Crystal	Symmetry	Method	Result
tetragonal Ir2AuB2	I4/mmm	r²SCAN	shear elastic modulus 94.8 GPa; elastic modulus (E) 249 GPa; Poisson coefficient 0.31; crystal density 16.5 g/cm3; bulk modulus −V(∂P/∂V) 223 GPa; elastic anisotropy (universal index) 0.16
orthorhombic LaRu2B2	Fddd	r²SCAN	shear elastic modulus 58.4 GPa; elastic modulus (E) 158 GPa; Poisson coefficient 0.35; crystal density 7.97 g/cm3; bulk modulus −V(∂P/∂V) 177 GPa; elastic anisotropy (universal index) 0.55
monoclinic KSi2P3	C2/c	r²SCAN	shear elastic modulus 26.4 GPa; elastic modulus (E) 66.4 GPa; Poisson coefficient 0.26; crystal density 2.30 g/cm3; bulk modulus −V(∂P/∂V) 44.6 GPa; elastic anisotropy (universal index) 1.8
Nb2Ga5	P4/mbm	r²SCAN	shear elastic modulus 85 GPa; elastic modulus (E) 206 GPa
monoclinic Ag4Au	C2/m	r²SCAN	shear elastic modulus 30.5 GPa; elastic modulus (E) 83.8 GPa; Poisson coefficient 0.38; crystal density 12 g/cm3; bulk modulus −V(∂P/∂V) 112 GPa; elastic anisotropy (universal index) 1.3
PtGaF6	P-1	r²SCAN	shear elastic modulus 29.2 GPa; elastic modulus (E) 71.5 GPa; Poisson coefficient 0.22; crystal density 6.38 g/cm3; bulk modulus −V(∂P/∂V) 40.6 GPa; elastic anisotropy (universal index) 5.0
trigonal Sr3ZrSi2O9	P-3m1	r²SCAN	shear elastic modulus 127 GPa; elastic modulus (E) 314 GPa
Au2(SeO3)2(SeO4)	Cmc21	r2SCAN+rVV10	shear elastic modulus 20.7 GPa; elastic modulus (E) 53.5 GPa; Poisson coefficient 0.29; crystal density 6.03 g/cm3; bulk modulus −V(∂P/∂V) 35.7 GPa; elastic anisotropy (universal index) 7.0
rhombohedral Hf2Rh3In2	R-3m	r²SCAN	shear elastic modulus 59 GPa; elastic modulus (E) 155 GPa
V4W3	I4/mmm	r²SCAN	shear elastic modulus 46.4 GPa; elastic modulus (E) 131 GPa; Poisson coefficient 0.41; crystal density 12.5 g/cm3; bulk modulus −V(∂P/∂V) 243 GPa; elastic anisotropy (universal index) 3.0
rhombohedral C18H48Ge4Si	R3	r2SCAN+rVV10	shear elastic modulus 5.5 GPa; elastic modulus (E) 13.9 GPa; Poisson coefficient 0.27; crystal density 1.52 g/cm3; bulk modulus −V(∂P/∂V) 10.0 GPa; elastic anisotropy (universal index) 0.53
orthorhombic TlSrVO4	P212121	r²SCAN	shear elastic modulus 32.0 GPa; elastic modulus (E) 82.3 GPa; Poisson coefficient 0.29; crystal density 6.08 g/cm3; bulk modulus −V(∂P/∂V) 64.6 GPa; elastic anisotropy (universal index) 0.10
orthorhombic Pd2In	Pnma	r2SCAN+rVV10	shear elastic modulus 40 GPa; elastic modulus (E) 111 GPa
monoclinic Cs2MoO2S2	C2/c	r2SCAN+rVV10	shear elastic modulus 8.0 GPa; elastic modulus (E) 21.0 GPa; Poisson coefficient 0.32; crystal density 3.95 g/cm3; bulk modulus −V(∂P/∂V) 17.6 GPa; elastic anisotropy (universal index) 1.5
monoclinic Hf2ZrS6	C2/m	r2SCAN+rVV10	shear elastic modulus 20.5 GPa; elastic modulus (E) 51.8 GPa; Poisson coefficient 0.27; crystal density 5.12 g/cm3; bulk modulus −V(∂P/∂V) 27.1 GPa; elastic anisotropy (universal index) 13
BaCuGa	P63/mmc	r²SCAN	shear elastic modulus 7 GPa; elastic modulus (E) 21 GPa